## PdTa2Se2S4 (space group C2/m), mobile electrons
HSE06 with spin–orbit coupling results
Seebeck coefficient S at T = 900 K and doping concentration 1e+19 cm⁻³: -7 μV K⁻¹
Seebeck coefficient S at T = 900 K and doping concentration 1e+20 cm⁻³: -15 μV K⁻¹
Seebeck coefficient S at T = 900 K and doping concentration 1e+21 cm⁻³: -46 μV K⁻¹

## TiSc2O5 (space group Cmcm), mobile electrons
r²SCAN with spin–orbit coupling results
Seebeck coefficient S at T = 900 K and doping concentration 1e+18 cm⁻³: -851 μV K⁻¹
Seebeck coefficient S at T = 900 K and doping concentration 1e+19 cm⁻³: -652 μV K⁻¹
Seebeck coefficient S at T = 900 K and doping concentration 1e+20 cm⁻³: -454 μV K⁻¹
Seebeck coefficient S at T = 900 K and doping concentration 1e+21 cm⁻³: -255 μV K⁻¹

## CuPt-type In0.5Ga0.5P, mobile electrons
r²SCAN with spin–orbit coupling results
Seebeck coefficient S at T = 900 K and doping concentration 1e+18 cm⁻³: -406 μV K⁻¹
Seebeck coefficient S at T = 900 K and doping concentration 1e+19 cm⁻³: -230 μV K⁻¹
Seebeck coefficient S at T = 900 K and doping concentration 1e+20 cm⁻³: -144 μV K⁻¹

## Ga4Cr (space group Im-3m), mobile electrons
HSE06 with spin–orbit coupling results
Seebeck coefficient S at T = 900 K and doping concentration 1e+18 cm⁻³: 23 μV K⁻¹
Seebeck coefficient S at T = 900 K and doping concentration 1e+19 cm⁻³: 21 μV K⁻¹
Seebeck coefficient S at T = 900 K and doping concentration 1e+20 cm⁻³: 1 μV K⁻¹
Seebeck coefficient S at T = 900 K and doping concentration 1e+21 cm⁻³: -49 μV K⁻¹

## norsethite barium magnesium carbonate (space group R-3c), holes
r²SCAN with spin–orbit coupling results
Seebeck coefficient S at T = 900 K and doping concentration 1e+18 cm⁻³: 774 μV K⁻¹
Seebeck coefficient S at T = 900 K and doping concentration 1e+19 cm⁻³: 576 μV K⁻¹
Seebeck coefficient S at T = 900 K and doping concentration 1e+20 cm⁻³: 378 μV K⁻¹
Seebeck coefficient S at T = 900 K and doping concentration 1e+21 cm⁻³: 190 μV K⁻¹

## CuSbF6 (space group Fm-3m), holes
HSE06 with spin–orbit coupling results
Seebeck coefficient S at T = 900 K and doping concentration 1e+18 cm⁻³: -168 μV K⁻¹
Seebeck coefficient S at T = 900 K and doping concentration 1e+19 cm⁻³: -150 μV K⁻¹
Seebeck coefficient S at T = 900 K and doping concentration 1e+20 cm⁻³: 139 μV K⁻¹
Seebeck coefficient S at T = 900 K and doping concentration 1e+21 cm⁻³: 259 μV K⁻¹

## ordered W0.5Mo0.5Se2 (space group Cmm2), mobile electrons
r²SCAN with spin–orbit coupling results
remark: The undoped crystal's own electrons and holes change the coefficient by 10 μV/K or more up to 10¹⁸ per cm³ at 900 K, and the second set's often at heavier doping and lower temperature too. Those values hang on the gap, and on giving electrons and holes the same relaxation time. r2SCAN usually makes a gap too narrow. HSE06 gives these bands a gap of 1.43 eV
Seebeck coefficient S at T = 900 K and doping concentration 1e+18 cm⁻³: -663 μV K⁻¹
Seebeck coefficient S at T = 900 K and doping concentration 1e+19 cm⁻³: -544 μV K⁻¹
Seebeck coefficient S at T = 900 K and doping concentration 1e+20 cm⁻³: -350 μV K⁻¹
Seebeck coefficient S at T = 900 K and doping concentration 1e+21 cm⁻³: -174 μV K⁻¹

## M'-terbium tantalate, holes
HSE06 results
Seebeck coefficient S at T = 900 K and doping concentration 1e+18 cm⁻³: 800 μV K⁻¹
Seebeck coefficient S at T = 900 K and doping concentration 1e+19 cm⁻³: 602 μV K⁻¹
Seebeck coefficient S at T = 900 K and doping concentration 1e+20 cm⁻³: 406 μV K⁻¹
Seebeck coefficient S at T = 900 K and doping concentration 1e+21 cm⁻³: 227 μV K⁻¹

## InCu4Tb (space group F-43m), mobile electrons
HSE06 results
Seebeck coefficient S at T = 900 K and doping concentration 1e+18 cm⁻³: 24 μV K⁻¹
Seebeck coefficient S at T = 900 K and doping concentration 1e+19 cm⁻³: 18 μV K⁻¹
Seebeck coefficient S at T = 900 K and doping concentration 1e+20 cm⁻³: -32 μV K⁻¹

## RbSr2Nb3O10 (space group P4/mmm), electrons
r²SCAN with spin–orbit coupling results
Seebeck coefficient S at T = 900 K and doping concentration 1e+18 cm⁻³: -530 μV K⁻¹
Seebeck coefficient S at T = 900 K and doping concentration 1e+19 cm⁻³: -332 μV K⁻¹
Seebeck coefficient S at T = 900 K and doping concentration 1e+20 cm⁻³: -139 μV K⁻¹

## zirconyl fluoride (ZrOF2) (space group Pca21), mobile electrons
HSE06 with spin–orbit coupling results
Seebeck coefficient S at T = 900 K and doping concentration 1e+18 cm⁻³: -849 μV K⁻¹
Seebeck coefficient S at T = 900 K and doping concentration 1e+19 cm⁻³: -650 μV K⁻¹
Seebeck coefficient S at T = 900 K and doping concentration 1e+20 cm⁻³: -452 μV K⁻¹
Seebeck coefficient S at T = 900 K and doping concentration 1e+21 cm⁻³: -253 μV K⁻¹

## Pb6Se5 (space group C2/m), mobile electrons
HSE06 with spin–orbit coupling results
Seebeck coefficient S at T = 900 K and doping concentration 1e+18 cm⁻³: -10 μV K⁻¹
Seebeck coefficient S at T = 900 K and doping concentration 1e+19 cm⁻³: -11 μV K⁻¹
Seebeck coefficient S at T = 900 K and doping concentration 1e+20 cm⁻³: -18 μV K⁻¹
Seebeck coefficient S at T = 900 K and doping concentration 1e+21 cm⁻³: -47 μV K⁻¹

## TaLiO2 (space group P63/mmc), mobile electrons
r²SCAN with spin–orbit coupling results
Seebeck coefficient S at T = 900 K and doping concentration 1e+18 cm⁻³: -790 μV K⁻¹
Seebeck coefficient S at T = 900 K and doping concentration 1e+19 cm⁻³: -592 μV K⁻¹
Seebeck coefficient S at T = 900 K and doping concentration 1e+20 cm⁻³: -394 μV K⁻¹
Seebeck coefficient S at T = 900 K and doping concentration 1e+21 cm⁻³: -202 μV K⁻¹

## Ga2BaSb2O7 (space group R32), mobile electrons
r²SCAN with spin–orbit coupling results
Seebeck coefficient S at T = 900 K and doping concentration 1e+18 cm⁻³: -703 μV K⁻¹
Seebeck coefficient S at T = 900 K and doping concentration 1e+19 cm⁻³: -505 μV K⁻¹
Seebeck coefficient S at T = 900 K and doping concentration 1e+20 cm⁻³: -306 μV K⁻¹
Seebeck coefficient S at T = 900 K and doping concentration 1e+21 cm⁻³: -109 μV K⁻¹

## lithium tetrafluoroantimonate (LiSbF4) (space group P213), holes
r²SCAN with spin–orbit coupling results
remark: The holes are so heavy that they may hop rather than move in bands, which the calculation assumes
Seebeck coefficient S at T = 900 K and doping concentration 1e+18 cm⁻³: 850 μV K⁻¹
Seebeck coefficient S at T = 900 K and doping concentration 1e+19 cm⁻³: 652 μV K⁻¹
Seebeck coefficient S at T = 900 K and doping concentration 1e+20 cm⁻³: 453 μV K⁻¹
Seebeck coefficient S at T = 900 K and doping concentration 1e+21 cm⁻³: 252 μV K⁻¹

## K2ThF6 (space group P-62m), electrons
HSE06 with spin–orbit coupling results
Seebeck coefficient S at T = 900 K and doping concentration 1e+18 cm⁻³: -669 μV K⁻¹
Seebeck coefficient S at T = 900 K and doping concentration 1e+19 cm⁻³: -471 μV K⁻¹
Seebeck coefficient S at T = 900 K and doping concentration 1e+20 cm⁻³: -276 μV K⁻¹
Seebeck coefficient S at T = 900 K and doping concentration 1e+21 cm⁻³: -99 μV K⁻¹

## TiLa4O4Se4 (space group C2/m), mobile electrons
r²SCAN with spin–orbit coupling results
remark: The undoped crystal's own electrons and holes change the coefficient by 10 μV/K or more up to 10¹⁸ per cm³ at 600 K and up to 10¹⁹ at 900 K, and the second set's often at heavier doping and lower temperature too. Those values hang on the gap, and on giving electrons and holes the same relaxation time. r2SCAN usually makes a gap too narrow. HSE06 gives these bands a gap of 1.42 eV
Seebeck coefficient S at T = 900 K and doping concentration 1e+20 cm⁻³: -262 μV K⁻¹
Seebeck coefficient S at T = 900 K and doping concentration 1e+21 cm⁻³: -44 μV K⁻¹

## ordered AgAlTe0.5S1.5 (space group C2), mobile electrons
HSE06 with spin–orbit coupling results
Seebeck coefficient S at T = 900 K and doping concentration 1e+18 cm⁻³: -450 μV K⁻¹
Seebeck coefficient S at T = 900 K and doping concentration 1e+19 cm⁻³: -257 μV K⁻¹
Seebeck coefficient S at T = 900 K and doping concentration 1e+20 cm⁻³: -99 μV K⁻¹

## Na2BO3H (space group Pnma), holes
HSE06 with spin–orbit coupling results
Seebeck coefficient S at T = 900 K and doping concentration 1e+18 cm⁻³: 822 μV K⁻¹
Seebeck coefficient S at T = 900 K and doping concentration 1e+19 cm⁻³: 624 μV K⁻¹
Seebeck coefficient S at T = 900 K and doping concentration 1e+20 cm⁻³: 425 μV K⁻¹
Seebeck coefficient S at T = 900 K and doping concentration 1e+21 cm⁻³: 226 μV K⁻¹

## AuAgS (space group P21/m), holes
HSE06 with spin–orbit coupling results
Seebeck coefficient S at T = 900 K and doping concentration 1e+18 cm⁻³: 402 μV K⁻¹
Seebeck coefficient S at T = 900 K and doping concentration 1e+19 cm⁻³: 408 μV K⁻¹
Seebeck coefficient S at T = 900 K and doping concentration 1e+20 cm⁻³: 223 μV K⁻¹
Seebeck coefficient S at T = 900 K and doping concentration 1e+21 cm⁻³: 89 μV K⁻¹

## Bi3AsTe6 (space group R3m), holes
HSE06 with spin–orbit coupling results
Seebeck coefficient S at T = 900 K and doping concentration 1e+20 cm⁻³: 134 μV K⁻¹

## AuSbF6 (space group Fm-3m), holes
r²SCAN with spin–orbit coupling results
remark: The undoped crystal's own electrons and holes change the coefficient by 10 μV/K or more up to 10²⁰ per cm³ at 600 K and up to 10²⁰ at 900 K, and the second set's often at heavier doping and lower temperature too. Those values, of which some even have their sign reversed, hang on the gap, and on giving electrons and holes the same relaxation time. r2SCAN usually makes a gap too narrow. HSE06 gives these bands a gap of 1.70 eV
Seebeck coefficient S at T = 900 K and doping concentration 1e+18 cm⁻³: -214 μV K⁻¹
Seebeck coefficient S at T = 900 K and doping concentration 1e+19 cm⁻³: -203 μV K⁻¹
Seebeck coefficient S at T = 900 K and doping concentration 1e+20 cm⁻³: 86 μV K⁻¹
Seebeck coefficient S at T = 900 K and doping concentration 1e+21 cm⁻³: 249 μV K⁻¹

## In2BaTe4 (space group Cccm), holes
HSE06 with spin–orbit coupling results
Seebeck coefficient S at T = 900 K and doping concentration 1e+18 cm⁻³: 664 μV K⁻¹
Seebeck coefficient S at T = 900 K and doping concentration 1e+19 cm⁻³: 467 μV K⁻¹
Seebeck coefficient S at T = 900 K and doping concentration 1e+20 cm⁻³: 273 μV K⁻¹
Seebeck coefficient S at T = 900 K and doping concentration 1e+21 cm⁻³: 105 μV K⁻¹

## KC3O5N4H (space group P-1), holes
HSE06 with spin–orbit coupling results
remark: The holes are so heavy that they may hop rather than move in bands, which the calculation assumes
Seebeck coefficient S at T = 900 K and doping concentration 1e+18 cm⁻³: 828 μV K⁻¹
Seebeck coefficient S at T = 900 K and doping concentration 1e+19 cm⁻³: 630 μV K⁻¹
Seebeck coefficient S at T = 900 K and doping concentration 1e+20 cm⁻³: 431 μV K⁻¹
Seebeck coefficient S at T = 900 K and doping concentration 1e+21 cm⁻³: 229 μV K⁻¹